DFT results

crystal; space group; theory; result
Bi2TiO5; I4mm; r²SCAN+rVV10; conventional cell volume (Z = 2) 268.0 Å³
tetragonal CuRuTiW; P4mm, no. 99; r²SCAN; "unit cell volume (4 atoms) 57.16 Å³; volume per atom 14.29 Å³"
rhombohedral PbZrO3 (lead(II) zirconate); R-3c, no. 167; PBEsol; cell volume (hexagonal axes, Z = 6) 419.1 Å³
YIr; Pnma; r²SCAN; "unit-cell volume 174.9 Å³; number of formula units Z 4"
orthorhombic CrMg2O8Se; Amm2, no. 38; CHGNet 0.3.0 (machine-learned potential); conventional cell volume (24 atoms) 304.0 Å³
orthorhombic KCaI3 (potassium calcium triiodide); Pnma, no. 62; r²SCAN+rVV10; "cell volume 804.0 Å³; number of atoms in the cell 20; volume per atom 40.20 Å³"
orthorhombic CaO6SrTi2; Imm2, no. 44; PET-OMAD-S (machine-learned potential); "unit cell volume 228.6 Å³; number of formula units Z 2"
TaNb2WO6; R3; r²SCAN; "cell volume (hexagonal axes) 338.5 Å³; number of formula units Z 3"
cubic HgMoTa2; Fm-3m, no. 225; r²SCAN+SOC; "conventional cell volume 283.4 Å³; number of formula units Z 4; volume per atom 17.71 Å³"
triclinic C12H14Cl2N2O8; P-1, no. 2; r²SCAN+rVV10; "unit-cell volume 371.1 Å³; number of formula units Z 1"
tetragonal RuSi3; I4/mmm, no. 139; r²SCAN; cell volume V (Z = 4) 263.7 Å³
trigonal HoO8RbS2; P-3m1, no. 164; r²SCAN; unit cell volume (12 atoms) 204.6 Å³
C15H23NO; C2; r²SCAN+rVV10; "conventional cell volume 1333 Å³; number of formula units Z 4"
tetragonal Cu3In2PdZr2; P-4m2, no. 115; PBEsol; "unit cell volume 130.9 Å³; number of atoms in the cell 8"
trigonal Cd2EuSb2; P-3m1, no. 164; PBEsol; unit cell volume (Z = 1) 142.1 Å³
Sc4Hf4SnC6; P2/m; PBEsol; "volume of the unit cell 232.8 Å³; number of atoms in the cell 15"
tetragonal Ge4Ni3OsPm2; P-4m2, no. 115; r²SCAN; "unit cell volume 166.6 Å³; number of formula units Z 1"
orthorhombic Au2O3 (gold sesquioxide); Fdd2, no. 43; PET-OMat-S (machine-learned potential); cell volume V (Z = 8) 553.7 Å³
rhombohedral GeInSe; R-3m, no. 166; r²SCAN; volume of the unit cell (hexagonal axes, Z = 6) 507.4 Å³
monoclinic Mn3S12Sb4Sm2; C2/m, no. 12; PBEsol; cell volume (42 atoms) 869.8 Å³
Pb2Mg(BO3)2; C2/m; r²SCAN; "cell volume 260.5 Å³; number of formula units Z 2"
orthorhombic O7TiV2; Cmmm, no. 65; r²SCAN+U; "unit cell volume 294.0 Å³; number of atoms in the cell 20"
hexagonal Ni3Sb; P6_3/mmc, no. 194; MS1; unit-cell volume (Z = 2) 99.21 Å³
Mn5Al6; Immm; r²SCAN; "volume of the conventional unit cell 312.0 Å³; number of formula units Z 2"